Calculated properties

| crystal | system | theory | remark | result |
|---|---|---|---|---|
| Ti (0001) (P63/mmc) on a MgNb2O6 (100) (Pbcn) substrate | - | r2SCAN+rVV10 with HSE06 band edges | this method failed a lab check: a barrier's change between two metals on one substrate | electron barrier 0.551 eV; hole barrier 4.63 eV |
| Fm-3m ErAs(100) on Pm-3m BaZrO3(100) | - | r2SCAN+rVV10 with HSE06 band edges | this method failed a lab check: a barrier's change between two metals on one substrate; 4f levels left out | electron barrier 1.11 eV; hole barrier 3.57 eV |
| InBi (102) (P4/nmm) on a Si2N2O (100) (Cmc21) substrate | - | r2SCAN+rVV10 with HSE06 band edges | this method failed a lab check: a barrier's change between two metals on one substrate | electron barrier 3.93 eV; hole barrier 2.72 eV |
| AlGaN2 (10-10) with a ScIr overlayer | - | r2SCAN with HSE06 band edges | this method failed its lab check | electron barrier 1.57 eV; hole barrier 2.61 eV |
| a-Zr0.9Dy0.1O1.95 on a 4H-SiC substrate | - | r2SCAN with hybrid band edges | a learned potential made the glass; this method failed a lab check: barrier for electrons; 4f levels left out | electron barrier 0.326 eV |
| TaS2/single-layer BiOCl | - | r2SCAN+rVV10 with HSE06 band edges | this method failed a lab check: a barrier's change between two contacts, against spectra | electron barrier 1.38 eV; hole barrier 2.16 eV |
| ScSe on 4H-SiC(000-1) | - | r2SCAN with HSE06 band edges | this method failed its lab check | electron barrier 2.15 eV; hole barrier 0.99 eV |
| Cu (001)/rock salt-type KBr (001) | - | r2SCAN+rVV10 with HSE06 band edges | - | electron barrier 2.22 eV |
| R-3m Bi4Se3(0001) on R3m MoS2(0001) | - | r2SCAN+rVV10 with HSE06 band edges | this method failed a lab check: a barrier's change between two metals on one substrate | electron barrier 0.311 eV; hole barrier 1.10 eV |
| SrPd2 (100) (Fd-3m) on a Cu3NbSe4 (100) (P-43m) substrate | - | r2SCAN+rVV10 with HSE06 band edges | this method failed a lab check: a barrier's change between two metals on one substrate | electron barrier 0.467 eV; hole barrier 1.68 eV |
| Se substituting for As at the Ag(110)/GaAs(110) interface | incorporated dose: 2.2x10^14 at/cm2 | DFT (r2SCAN) | a lone dopant may differ; an idealized interface; this method failed its lab check on Si and Ge | electron barrier 0.56 eV; hole barrier 0.40 eV |
| Fm-3m TiN(100) on Fm-3m K2PdCl6(100) | - | r2SCAN+rVV10 with HSE06 band edges | this method failed a lab check: a barrier's change between two metals on one substrate | electron barrier 0.43 eV; hole barrier 1.71 eV |